crystal & symmetry & case & functional & surface ionization energy (HSE06) [eV] & HSE06 electron affinity of the most stable surface [eV] \\
\hline
CsMo2O4F5 & C2/c & (110) surface & HSE06, as a correction to r2SCAN+rVV10 & 8.76 & 3.88 \\